| Crystal | Symmetry | Theory | Remark | Result |
|---|---|---|---|---|
| Ir2AuZn3 | P4/mmm | DFT-LDA | - | conventional cell volume (6 atoms) 82.24 Å³ |
| MoIr | R-3m | PET-OMat-S (machine-learned potential) | - | conventional cell volume (hexagonal axes) 90.21 Å³; number of atoms in the cell 6; volume per atom 15.04 Å³ |
| skippenite (Bi2Se2Te) | R-3m | PET-OMat-S+D3(BJ) (machine-learned potential) | - | conventional cell volume (hexagonal axes) 452.1 Å³; number of formula units Z 3; volume per atom 30.14 Å³ |
| PtCo | P4/nmm | GGA-PBEsol | - | conventional cell volume (4 atoms) 51.62 Å³ |
| In3ScZn2O8 | R-3m | r²SCAN+D3(BJ)-ATM | - | conventional cell volume (hexagonal axes) 521.5 Å³; number of atoms in the cell 42; volume per atom 12.42 Å³ |
| titanium tin carbide MAX phase | - | r²SCAN | - | conventional cell volume (Z = 2) 119.0 Å³ |
| HgMgTm4S8 | F-43m | MACE-MPA-0 (machine-learned potential) | - | conventional cell volume 1387 Å³; number of atoms in the cell 56 |
| FeCdOS | R3m | GGA-PBEsol | - | conventional cell volume (hexagonal axes) 167.2 Å³; number of atoms in the cell 12; volume per atom 13.93 Å³ |
| Tl5Hg2Te5 | C2/m | r²SCAN | - | conventional cell volume (Z = 2) 843.4 Å³; volume per atom 35.14 Å³ |
| MnRb3Ge2Br9 | P-3m1 | r²SCAN+U+rVV10 | - | conventional cell volume 477.8 Å³; number of formula units Z 1 |
| Al7Ga4Y3 | C2/m | r²SCAN | - | conventional cell volume 525.0 Å³; number of formula units Z 2; volume per atom 18.75 Å³ |
| PBr7Cl10 | R3 | r²SCAN+D3 | - | conventional cell volume (hexagonal axes, Z = 3) 1605 Å³; volume per atom 29.73 Å³ |
| Ta2S5 | C2/c | r²SCAN | - | conventional cell volume 616.5 Å³; number of atoms in the cell 28 |
| Th2Ag | I4/mcm | GGA-PBE | - | conventional cell volume 338.0 Å³; number of atoms in the cell 12 |
| BaSeO4 | P21/c | r²SCAN | - | conventional cell volume 397.9 Å³; number of atoms in the cell 24 |
| TiMnCu2S4 | Fmm2 | HISS | - | conventional cell volume 631.4 Å³; number of atoms in the cell 32 |
| HgIn2Se4 | C2 | PET-OMAD-S (machine-learned potential) | - | conventional cell volume 395.2 Å³; number of formula units Z 2 |
| FeSrTeO6 | C2 | r²SCAN | - | conventional cell volume (Z = 2) 246.1 Å³ |
| KHTe | P21/m | r²SCAN | - | conventional cell volume (6 atoms) 183.4 Å³; volume per atom 30.57 Å³ |
| D019 SnMn3 | - | r²SCAN+rVV10 | - | conventional cell volume (Z = 2) 129.3 Å³ |
| Cu8Tb3KSi8 | P4/mmm | r²SCAN | - | conventional cell volume (20 atoms) 319.8 Å³ |
| Ag3CdMg2 | P-3m1 | PET-MAD-S 1.6 (machine-learned potential) | - | conventional cell volume 109.1 Å³; number of formula units Z 1 |
| Sn4La10O3 | I4/mmm | r²SCAN+rVV10 | - | conventional cell volume 921.4 Å³; number of formula units Z 2 |
| Ni5Te4 | I4/m | r²SCAN | - | conventional cell volume 327.6 Å³; number of atoms in the cell 18 |
| Ba2SrBi2 | P-3m1 | r²SCAN+rVV10 | - | conventional cell volume 220.9 Å³; number of formula units Z 1; volume per atom 44.19 Å³ |
| BeHgS2 | I-42d | r²SCAN | - | conventional cell volume 307.4 Å³; number of atoms in the cell 16; volume per atom 19.21 Å³ |
| GaPd9Sc2 | P4/mmm | MACE-MPA-0 (machine-learned potential) | - | conventional cell volume 192.4 Å³; number of atoms in the cell 12 |
| rock-salt HfN | Fm-3m | GGA-PBE | - | conventional cell volume 94.06 Å³; number of formula units Z 4; volume per atom 11.76 Å³ |
| Nb2Ag4TlKS8 | Pm | r²SCAN | doubtful: it relaxed to a cell whose proportions differ from the given one's by over 8% | conventional cell volume (Z = 1) 450.8 Å³; volume per atom 28.18 Å³ |
| Be3TlPBi2 | P-6m2 | GGA-PBE | - | conventional cell volume (7 atoms) 157.5 Å³ |
| W4S3Se5 | P3m1 | GFN1-xTB (tight binding) | - | conventional cell volume 216.4 Å³; number of formula units Z 1 |
| cubic trisilicon tetranitride | - | DFT-LDA | - | conventional cell volume (Z = 8) 458.9 Å³ |